First-principles data

compound  symmetry  case  method  result
orthorhombic Zr3AlN  Cmcm, #63  substitutional scandium on the zirconium site (15-fold site), 1 in 18  PBEsol  DOS within ~0.4 eV of EF 0.626 states/eV per atom
orthorhombic AgAu3SnSb  Pmm2, #25  -  WC  DOS within ~0.4 eV of EF 0.325 states/eV per atom
Fr8Pd4SbP3  Imm2  -  PBEsol  DOS within ~0.4 eV of EF 0.531 states/eV per atom
orthorhombic Ca2ZnGa4Al3  C222, #21  substitutional indium on the gallium site (site 2 of 3), 1 in 12  PBEsol  DOS within ~0.4 eV of EF 0.239 states/eV per atom
monoclinic Ti2Si2O7  C2/m, #12  -  r2SCAN  DOS within ~0.4 eV of EF 0.295 states/eV per atom; spin polarization P close to the Fermi level 99.87 %; largest on-site spin moment 0.702 Bohr magnetons
trigonal La2Pd6Zn  P-3m1, #164  neutral lanthanum monovacancy, 27-atom cell  HSE06  DOS within ~0.4 eV of EF 0.232 states/eV per atom
monoclinic La2Ru2Ir2As3P  C2, #5  -  r²SCAN+SOC  DOS within ~0.4 eV of EF 0.485 states/eV per atom
tetragonal ScTiHf2Pd12  I4/mmm, #139  -0.5% uniaxial strain along [100]  HSE06  DOS within ~0.4 eV of EF 0.088 states/eV per atom
tetragonal Ir3Ge  I4/mcm, #140  -  r²SCAN+SOC  DOS within ~0.4 eV of EF 0.583 states/eV per atom
epsilon-TiO  -  substitutional magnesium on the titanium site (6-fold site), 1 in 18  HSE06  DOS within ~0.4 eV of EF 0.129 states/eV per atom
orthorhombic TiNbGaAl  Pmmm, #47  substitutional tin on the aluminum site, 1 in 8  LDA  DOS within ~0.4 eV of EF 0.573 states/eV per atom
orthorhombic Sc2Hf4AsP  Amm2, #38  1 + 1 superlattice  PBEsol  DOS within ~0.4 eV of EF 0.801 states/eV per atom